DFT results

Crystal; Symmetry; Theory; Result
alpha-CdSO4; Pmn21; vdW-DF-cx; "volume of the unit cell 146.5 Å³; number of formula units Z 2"
CeYbSe3; Cmcm; r2SCAN+rVV10; "volume of the unit cell 522.8 Å³; number of atoms in the cell 20"
BaAg2GeS4; I222, no. 23; HSE06; "volume of the unit cell 384.7 Å³; number of atoms in the cell 16"
TiRhAs; P-62m, no. 189; r2SCAN; "volume of the unit cell 135.1 Å³; number of formula units Z 3"
LuZrPd2Sb2; P-3m1; PBEsol; "volume of the unit cell 119.1 Å³; number of atoms in the cell 6"
Pd3Cu3Si2; Pmmm, no. 47; SevenNet-l3i5 (machine-learned potential); volume of the unit cell (Z = 1) 106.0 Å³
Be3ZnO4; I-42m; r2SCAN+D3(BJ); "volume of the unit cell 127.1 Å³; number of atoms in the cell 16"
LaPt2Al3; P6/mmm; r2SCAN+rVV10; volume of the unit cell (Z = 1) 110.5 Å³
YNi2Zn; P6_3/mmc, no. 194; r2SCAN; "volume of the unit cell 129.4 Å³; number of formula units Z 2"
TiSbSe2Te2; Pm, no. 6; MACE-MPA-0 (machine-learned potential); "volume of the unit cell 184.7 Å³; number of formula units Z 1; volume per atom 30.78 Å³"
Sr3GeO; Imma, no. 74; r2SCAN; "volume of the unit cell 516.6 Å³; number of formula units Z 4"
CsCaHF2; P4/mmm; vdW-DF-cx; "volume of the unit cell (5 atoms) 92.39 Å³; volume per atom 18.48 Å³"